Pb5Ti5O14 [P1] | r²SCAN+U | number of 6s electrons per lead atom in filled states: 1.8 | occupied Pb 6s band centre relative to the VBM: -7.34 eV | number of 6p electrons per lead atom in filled states: 1.0 | occupied Pb 6p band centre relative to the VBM: -4.55 eV | number of 3d electrons per titanium atom in filled states: 2.0 | occupied Ti 3d band centre relative to the VBM: -5.06 eV
PdTeBr2 [P-1] | r²SCAN+rVV10 | number of 4d electrons per palladium atom in filled states: 9.1 | occupied Pd 4d band centre relative to the VBM: -2.71 eV | number of 5s electrons per tellurium atom in filled states: 1.9 | occupied Te 5s band centre relative to the VBM: -11.24 eV | number of 5p electrons per tellurium atom in filled states: 3.6 | occupied Te 5p band centre relative to the VBM: -3.61 eV
NpGe$_2$F$_8$ [C2/m] | r²SCAN+rVV10 | number of 6d electrons per neptunium atom in filled states: 1.1 | occupied Np 6d band centre relative to the VBM: -5.12 eV | number of 5f electrons per neptunium atom in filled states: 3.7 | occupied Np 5f band centre relative to the VBM: -0.81 eV | number of 4s electrons per germanium atom in filled states: 1.6 | occupied Ge 4s band centre relative to the VBM: -4.10 eV
Tl$_2$MgSc [P4/mmm] | r2SCAN meta-GGA | number of 3d electrons per scandium atom in filled states: 2.0 | centre of gravity of the occupied Sc 3d states with respect to the Fermi energy: -1.48 eV | number of 6s electrons per thallium atom in filled states: 1.4 | centre of gravity of the occupied Tl 6s states with respect to the Fermi energy: -6.85 eV | number of 6p electrons per thallium atom in filled states: 2.5 | centre of gravity of the occupied Tl 6p states with respect to the Fermi energy: -2.72 eV
TiZr$_3$As$_2$P$_2$ [P3m1] | r2SCAN meta-GGA | number of 4d electrons per zirconium atom in filled states: 3.1 | centre of gravity of the occupied Zr 4d states with respect to the Fermi energy: -3.08 eV | number of 3d electrons per titanium atom in filled states: 2.9 | centre of gravity of the occupied Ti 3d states with respect to the Fermi energy: -2.47 eV | number of 4s electrons per arsenic atom in filled states: 1.6 | centre of gravity of the occupied As 4s states with respect to the Fermi energy: -11.25 eV
Ag2SbTe [Amm2] | r2SCAN meta-GGA | number of 5s electrons per tellurium atom in filled states: 1.9 | centre of gravity of the occupied Te 5s states with respect to the Fermi energy: -11.51 eV | number of 5p electrons per tellurium atom in filled states: 4.4 | centre of gravity of the occupied Te 5p states with respect to the Fermi energy: -3.18 eV
GaSr$_2$ [C2/m] | r2SCAN meta-GGA | number of 4s electrons per gallium atom in filled states: 1.6 | centre of gravity of the occupied Ga 4s states with respect to the Fermi energy: -5.75 eV | number of 4p electrons per gallium atom in filled states: 3.2 | centre of gravity of the occupied Ga 4p states with respect to the Fermi energy: -1.17 eV
In$_4$La$_5$Ba [P4/mmm] | r2SCAN meta-GGA | number of 5s electrons per indium atom in filled states: 1.2 | centre of gravity of the occupied In 5s states with respect to the Fermi energy: -5.35 eV | number of 5p electrons per indium atom in filled states: 1.9 | centre of gravity of the occupied In 5p states with respect to the Fermi energy: -1.46 eV